Pd5Zn [No. 65] was studied in r2SCAN meta-GGA, where its single-crystal elastic constant C11 equals 202 GPa, its single-crystal elastic constant C12 equals 164 GPa, its single-crystal elastic constant C13 equals 163 GPa, its single-crystal elastic constant C22 equals 214 GPa, its single-crystal elastic constant C23 equals 154 GPa and its single-crystal elastic constant C33 equals 213 GPa.

Within r²SCAN+rVV10, Co2PtTe6 [No. 162] is found to have a single-crystal elastic constant C11 of 134 GPa, a single-crystal elastic constant C12 of 61.9 GPa, a single-crystal elastic constant C13 of 32.3 GPa, a single-crystal elastic constant C33 of 54.0 GPa, a single-crystal elastic constant C44 of 21.5 GPa and a single-crystal elastic constant C15 of 10.7 GPa.

Ho2O2(CN2) [No. 164] was studied in r2SCAN meta-GGA, where its single-crystal elastic constant C11 equals 203 GPa, its single-crystal elastic constant C12 equals 100 GPa, its single-crystal elastic constant C13 equals 93.9 GPa, its single-crystal elastic constant C33 equals 261 GPa, its single-crystal elastic constant C44 equals 9.2 GPa and its single-crystal elastic constant C14 equals -3.5 GPa.

Within r2SCAN meta-GGA, Gd2TiO5 [P21/c] is found to have a single-crystal elastic constant C44 of 54.9 GPa, a single-crystal elastic constant C55 of 14.8 GPa, a single-crystal elastic constant C66 of 65.2 GPa, a single-crystal elastic constant C15 of 23.2 GPa, a single-crystal elastic constant C25 of 1.7 GPa and a single-crystal elastic constant C35 of -11.8 GPa.

Bi6Ti3MoO18 [No. 1] was studied in r2SCAN meta-GGA, where its single-crystal elastic constant C24 equals 4.2 GPa, its single-crystal elastic constant C25 equals -0.8 GPa, its single-crystal elastic constant C26 equals -4.0 GPa, its single-crystal elastic constant C34 equals 0.5 GPa, its single-crystal elastic constant C35 equals 0.9 GPa and its single-crystal elastic constant C36 equals -1.8 GPa.

Within r2SCAN meta-GGA, VMoRh2 [No. 65] is found to have a single-crystal elastic constant C44 of 155 GPa, a single-crystal elastic constant C55 of 53.0 GPa and a single-crystal elastic constant C66 of 153 GPa.

Within r2SCAN meta-GGA, La4Ni2Zn3 [No. 10] is found to have a single-crystal elastic constant C46 of -3.9 GPa.

Within r2SCAN meta-GGA, Ca2RuIrSn4 [No. 38] is found to have a single-crystal elastic constant C11 of 113 GPa, a single-crystal elastic constant C12 of 84.7 GPa, a single-crystal elastic constant C13 of 50.6 GPa, a single-crystal elastic constant C22 of 146 GPa, a single-crystal elastic constant C23 of 48.9 GPa and a single-crystal elastic constant C33 of 116 GPa.